1. Rb2SiCl6 (Fm-3m): r²SCAN+rVV10 energy above the convex hull 0.0 meV atom⁻¹, cohesive energy of the solid 3.45 eV atom⁻¹, mass density 2.97 g/cm³
2. MgRh3Al2 (P4/mmm): r2SCAN partial DOS of Rh 4d states at EF per eV and Rh atom 0.27, partial DOS of Al 3p states at EF per eV and Al atom 0.11